With DFT-PBEsol, we obtain for TeSe5 (space group C2, monoclinic) a conventional cell volume (12 atoms) of 304.4 Å³. Calculations on Ti3Ru (space group Immm, orthorhombic) with DFT (LDA) yield a conventional cell volume of 117.8 Å³ and a number of formula units Z of 2. Calculations on TlAlSe2 (space group I4/mcm, tetragonal) with r2SCAN+rVV10 yield a conventional cell volume (16 atoms) of 413.8 Å³. With DFT-r2SCAN, we obtain for BaSrMg2Si2 (space group P4mm, tetragonal) a conventional cell volume of 163.1 Å³ and a number of formula units Z of 1. Calculations on ScZr2Co (space group Pnma, orthorhombic) with PET-OMAD-S (machine-learned potential) yield a conventional cell volume of 308.1 Å³ and a number of formula units Z of 4. Calculations on SrAg2SnS2Se2 (space group C2) with DFT-r2SCAN yield a conventional cell volume (Z = 2) of 409.8 Å³ and a volume per atom of 25.61 Å³. With PET-OMAD-S (machine-learned potential), we obtain for Sc3BN4 (space group Amm2) a conventional cell volume (16 atoms) of 173.8 Å³. With r2SCAN+rVV10, we obtain for KNiBr3 (space group Pnma, orthorhombic) a conventional cell volume of 514.6 Å³, a number of atoms in the cell of 20 and a volume per atom of 25.73 Å³. Calculations on Mg6BiSbN (space group F-43m) with PET-OMat-S (machine-learned potential) yield a conventional cell volume of 733.4 Å³, a number of atoms in the cell of 36 and a volume per atom of 20.37 Å³. Calculations on Fe2Ru3RhSn2 (space group P-4m2, tetragonal) with DFT-r2SCAN yield a conventional cell volume (8 atoms) of 118.7 Å³. Calculations on Pb6STe2Se3 (space group C2/m, monoclinic) with MACE-MPA-0 (machine-learned potential) yield a conventional cell volume of 754.3 Å³ and a number of atoms in the cell of 24. With DFT-PBEsol, we obtain for C6H28N6S6Ge2 (space group P-1, triclinic) a conventional cell volume (Z = 2) of 999.9 Å³. With DFT-HSE06, we obtain for MgRuGa (space group Pmmm) a conventional cell volume (3 atoms) of 53.79 Å³. Calculations on Li6Ac2AsP3 (space group Cm) with DFT-PBEsol yield a conventional cell volume of 451.1 Å³, a number of formula units Z of 2 and a volume per atom of 18.80 Å³. With DFT-PBE, we obtain for InGa3AlAs5 (space group R3m) a conventional cell volume (hexagonal axes, 30 atoms) of 745.7 Å³. Calculations on La2BiTe (space group Cmme, orthorhombic) with vdW-DF3-opt2 yield a conventional cell volume of 1110 Å³ and a number of atoms in the cell of 32.